{"formula": "C1 Se2 Ta2", "sg": "R-3m", "xc": "r2SCAN+rVV10", "cell volume (hexagonal axes, Z = 3) [Å³]": 261.4}